Computed values

According to r2SCAN with spin–orbit coupling, C18H20CdN6O8 (space group P-1) has a r²SCAN bandgap including SOC of 3.30 eV.
According to r2SCAN with spin–orbit coupling, KLaPdO3 (space group C2/m) has a r²SCAN bandgap including SOC of 0.70 eV.
At the r2SCAN with spin–orbit coupling level, KAs2 (space group C2/m) shows a r²SCAN bandgap including SOC of 0.77 eV.
At the r2SCAN with spin–orbit coupling level, CsNa2CuO2 (space group I4/mmm) shows a r²SCAN bandgap including SOC of 2.32 eV.